Calculated properties

La2CuIrO6 (C2/m, No. 12) by DFT-r2SCAN -> electron DOS effective mass 5.2 mₑ, effective DOS N_c (T = 300 K) 3e+20 cm^-3, E(next same-spin CB) − E(lowest CB) 0.38 eV, hole mass 6.1 mₑ, m_h* (DOS) 6.7 mₑ, effective density of states in the valence band at 300 K 4.3e+20 cm^-3
CsBeUN3 (P2_1/m, No. 11) by DFT-r2SCAN -> electron DOS effective mass 4.8 mₑ, effective DOS N_c (T = 300 K) 2.6e+20 cm^-3, energy separation between the two lowest conduction bands 0.18 eV, hole mass 1.7 mₑ, m_h* (DOS) 3.0 mₑ, effective density of states in the valence band at 300 K 1.3e+20 cm^-3
NaCd2GaS4 (I-42m, No. 121) by DFT-r2SCAN -> electron DOS effective mass 0.22 mₑ, effective DOS N_c (T = 300 K) 2.5e+18 cm^-3, energy separation between the two lowest conduction bands 1.71 eV, hole mass 0.84 mₑ, m_h* (DOS) 0.81 mₑ, effective density of states in the valence band at 300 K 1.8e+19 cm^-3
Rb2AsO3F (Pnma, No. 62) by DFT-r2SCAN -> electron DOS effective mass 0.51 mₑ, effective DOS N_c (T = 300 K) 9.2e+18 cm^-3, energy separation between the two lowest conduction bands 1.02 eV, hole mass 5.6 mₑ, m_h* (DOS) 7.4 mₑ, effective density of states in the valence band at 300 K 5e+20 cm^-3
RbK2Tb(PO4)2 (P-3m1) by DFT-r2SCAN -> electron DOS effective mass 0.48 mₑ, effective DOS N_c (T = 300 K) 8.4e+18 cm^-3, energy separation between the two lowest conduction bands 0.22 eV, hole mass 7.5 mₑ, m_h* (DOS) 15 mₑ, effective density of states in the valence band at 300 K 1.4e+21 cm^-3
Cs6OCl4 (R-3c) by r2SCAN+rVV10 -> electron DOS effective mass 0.43 mₑ, effective DOS N_c (T = 300 K) 7e+18 cm^-3, energy separation between the two lowest conduction bands 0.76 eV, hole mass 27 mₑ, m_h* (DOS) 21 mₑ, effective density of states in the valence band at 300 K 2.4e+21 cm^-3
Ba3Sr3As2P4 (P-62m, No. 189) by r2SCAN+rVV10 -> electron DOS effective mass 1.1 mₑ, effective DOS N_c (T = 300 K) 3e+19 cm^-3, energy separation between the two lowest conduction bands 0.06 eV, hole mass 0.85 mₑ, m_h* (DOS) 1.3 mₑ, effective density of states in the valence band at 300 K 3.9e+19 cm^-3
CsSrPS4 (P2_1/m, No. 11) by r2SCAN+rVV10 -> electron DOS effective mass 0.72 mₑ, effective DOS N_c (T = 300 K) 1.5e+19 cm^-3, energy separation between the two lowest conduction bands 0.39 eV, hole mass 1.5 mₑ, m_h* (DOS) 3.6 mₑ, effective density of states in the valence band at 300 K 1.7e+20 cm^-3
Na3Sc2NpS6 (C2/m, No. 12) by DFT-r2SCAN -> electron DOS effective mass 1.4 mₑ, effective DOS N_c (T = 300 K) 4.3e+19 cm^-3, E(next same-spin CB) − E(lowest CB) 0.03 eV, hole mass 7.8 mₑ, m_h* (DOS) 7.0 mₑ, effective density of states in the valence band at 300 K 4.7e+20 cm^-3
NiScON (P4/mmm) by DFT-r2SCAN -> electron DOS effective mass 1.1 mₑ, effective DOS N_c (T = 300 K) 3e+19 cm^-3, E(next same-spin CB) − E(lowest CB) 0.36 eV, hole mass 0.44 mₑ, m_h* (DOS) 0.85 mₑ, effective density of states in the valence band at 300 K 2e+19 cm^-3
Hg2Zn2O2(SeO4)2·H2O (Pbcm) by DFT-r2SCAN -> electron DOS effective mass 0.38 mₑ, effective DOS N_c (T = 300 K) 5.8e+18 cm^-3, energy separation between the two lowest conduction bands 0.62 eV, hole mass 5.0 mₑ, m_h* (DOS) 6.0 mₑ, effective density of states in the valence band at 300 K 3.7e+20 cm^-3
C10H12O3 (P-1, No. 2) by r2SCAN+rVV10 -> electron DOS effective mass 5.4 mₑ, effective DOS N_c (T = 300 K) 3.1e+20 cm^-3, energy separation between the two lowest conduction bands 0.07 eV, hole mass 6.9 mₑ, m_h* (DOS) 7.3 mₑ, effective density of states in the valence band at 300 K 4.9e+20 cm^-3
PdSiSe (Pca2_1, No. 29) by DFT-r2SCAN -> electron DOS effective mass 0.35 mₑ, effective DOS N_c (T = 300 K) 5.1e+18 cm^-3, energy separation between the two lowest conduction bands 0.68 eV, hole mass 0.38 mₑ, m_h* (DOS) 1.0 mₑ, effective density of states in the valence band at 300 K 2.7e+19 cm^-3
Na2C6O6S2Cl4·2H2O (P2_1/c, No. 14) by r2SCAN+rVV10 -> electron DOS effective mass 8.9 mₑ, effective DOS N_c (T = 300 K) 6.7e+20 cm^-3, energy separation between the two lowest conduction bands 0.00 eV, hole mass 1.8 mₑ, m_h* (DOS) 2.7 mₑ, effective density of states in the valence band at 300 K 1.1e+20 cm^-3
ordered In0.5Al0.5S (C2/m, No. 12) by r2SCAN+rVV10 -> electron DOS effective mass 0.43 mₑ, effective DOS N_c (T = 300 K) 7.2e+18 cm^-3, energy separation between the two lowest conduction bands 1.68 eV, hole mass 0.38 mₑ, m_h* (DOS) 0.51 mₑ, effective density of states in the valence band at 300 K 9.1e+18 cm^-3
Cd3In2S6 (R3, No. 146) by r2SCAN+rVV10 -> electron DOS effective mass 0.21 mₑ, effective DOS N_c (T = 300 K) 2.4e+18 cm^-3, energy separation between the two lowest conduction bands 1.35 eV, hole mass 1.3 mₑ, m_h* (DOS) 2.9 mₑ, effective density of states in the valence band at 300 K 1.2e+20 cm^-3